Simulation summary

Task: estimate the r2SCAN result for the PrIrGe (101) surface (space group Pnma, orthorhombic) (remark: on (101), C next to Pr, H to Ir and Pr).
Answer: barrier to splitting gaseous CH4 in r2SCAN 0.583 eV and transition-state energy for splitting CH4 in r2SCAN 0.58 eV